Simulation summary

GLLB-SC predicts that Rh2O3(II)-type Al2O3 has a calculated VBM–CBM gap of 9.09 eV. As measured, Al2O3 (phase not stated) has a band gap of 8.8 eV. r2SCAN gives Si5Y6 in Ibam a calculated VBM–CBM gap of 0.00 eV.